Simulation summary

## TcRh2 (space group No. 164)
r2SCAN results
magnetic moment: 0.00 μB/formula unit

## Sr12PbBi5PtSc5O36 (space group P1)
r2SCANh results
magnetic moment: 0.00 μB/formula unit

## Rb3Ca2W2O8(AsO4) (space group C2/c)
r2SCAN results
magnetic moment: 0.00 μB/formula unit

## Co4InP (space group No. 187)
PBE results
remark: another spin order may be lower
magnetic moment: 3.15 μB/formula unit

## Li6Al3As (space group P-3m1)
PBE results
magnetic moment: 0.00 μB/formula unit

## ScTa2Au2 (space group I4/mmm)
r2SCAN results
magnetic moment: 0.00 μB/formula unit

## Ba3RuP3 (space group No. 12)
r2SCAN results
remark: the magnetic order is undecided
magnetic moment: 0.00 μB/formula unit

## FeVO2(OH)2 (space group No. 11)
r2SCAN+U results
magnetic moment: 0.00 μB/formula unit

## K5AmO5 (space group No. 12)
r2SCAN results
magnetic moment: 0.00 μB/formula unit

## RuRe2O6 (space group No. 60)
r2SCAN results
remark: the magnetic order is undecided
magnetic moment: 0.57 μB/formula unit

## PbMn2SeTe2 (space group No. 44)
LDA results
remark: another spin order may be lower
magnetic moment: 9.97 μB/formula unit

## V2Fe3Si (space group No. 194)
vdW-DF2 results
remark: other calculations of this phase find no net moment
magnetic moment: 4.49 μB/formula unit